| Crystal | Symmetry | Method | Result |
|---|---|---|---|
| Ca2Pd2TeSeO12 | C2 | PBEsol | volume of the unit cell (Z = 2) 448.6 Å³; volume per atom 12.46 Å³ |
| LiAlF4 | P21/c | r²SCAN | unit cell volume 115.9 Å³; number of formula units Z 2 |
| Cs2NO8I | I-4m2 | MACE-MPA-0 (machine-learned potential) | unit cell volume 545.0 Å³; number of formula units Z 2 |
| TiSnS2Se2 | P1 | r2SCAN+D3(BJ) | unit cell volume (Z = 1) 137.6 Å³ |
| Sb4AlP4As | I-4m2 | HSE06 | unit cell volume (20 atoms) 531.0 Å³ |
| Nb2W3S5Se5 | Cm | PBE+D3(BJ) | conventional cell volume 571.8 Å³; number of atoms in the cell 30 |
| In3GaAl2As5P | Cm | PET-MAD-S 1.6 (machine-learned potential) | unit cell volume 602.0 Å³; number of formula units Z 2 |
| kesterite-type Cu2NiGeS4 | - | r²SCAN | unit cell volume 280.7 Å³; number of atoms in the cell 16 |